{"compound": "Al3 Ga1 O8 Tl1", "space_group": "Cm", "method": "DFT (r2SCAN)", "unit-cell volume [Å³]": 274.3, "number of formula units Z": 2}
{"compound": "Fe8 Ga1", "space_group": "I4/mmm", "method": "OFR2", "volume of the unit cell [Å³]": 204.1, "number of formula units Z": 2, "volume per atom [Å³]": 11.34}
{"compound": "KNaBaCu4O8", "space_group": "Fmm2", "method": "r²SCAN+U", "volume of the unit cell [Å³]": 877.8, "number of atoms in the cell": 60, "volume per atom [Å³]": 14.63}
{"compound": "beta-iron monoboride", "method": "vdW-DF3-opt2", "unit cell volume [Å³]": 62.72, "number of atoms in the cell": 8}
{"compound": "Ba2 Hf1 Sc1 Se6", "space_group": "Fm-3m", "method": "r²SCAN+rVV10", "cell volume [Å³]": 1126, "number of formula units Z": 4}
{"compound": "Cl2 F1 Tb1", "space_group": "C2/c", "method": "rev-vdW-DF2", "cell volume V [Å³]": 329.3, "number of formula units Z": 4}
{"compound": "TiTaAl2", "space_group": "P2/m", "method": "DFT (PBEsol)", "unit cell volume [Å³]": 66.19, "number of formula units Z": 1}
{"compound": "cubic perovskite BaNbO3", "space_group": "Pm-3m", "method": "OFR2", "conventional cell volume (5 atoms) [Å³]": 67.85}
{"compound": "Br6 Cd1 Tl1 V1", "space_group": "C2", "method": "r²SCAN+U+rVV10", "unit cell volume (Z = 2) [Å³]": 574.7}
{"compound": "Mo10 Nb1 Ta1", "space_group": "C2/m", "method": "DFT (PBEsol)", "unit cell volume [Å³]": 375.7, "number of formula units Z": 2}
{"compound": "Mg1 Mn3 Ni3 Sc5", "space_group": "Imm2", "method": "PET-OMat-S (machine-learned potential)", "unit cell volume (Z = 2) [Å³]": 401.9}
{"compound": "Fe6 K1 Lu1 O8", "space_group": "R-3", "method": "PBE+U", "volume of the unit cell (hexagonal axes, Z = 3) [Å³]": 592.8}
{"compound": "Cd1 Co1 Pt4", "space_group": "P4/mmm", "method": "DFT (PBEsol)", "unit cell volume (Z = 1) [Å³]": 88.85}
{"compound": "NaGaSiO4", "space_group": "I-4", "method": "MS0", "conventional cell volume (Z = 2) [Å³]": 187.9}
{"compound": "BP", "space_group": "R-3m", "method": "PET-OMat-S (machine-learned potential)", "cell volume (hexagonal axes, 12 atoms) [Å³]": 141.5}
{"compound": "C1 Nb1 Si1 Ta1", "space_group": "R3m", "method": "DFT (PBEsol)", "cell volume V (hexagonal axes, 12 atoms) [Å³]": 167.3}